According to DFT (PBEsol), the (100) surface plane of ordered Ga₀.₂Al₀.₈As (space group I-4) (13.5 Å thick film) has a computed smallest direct gap of 0.603 eV.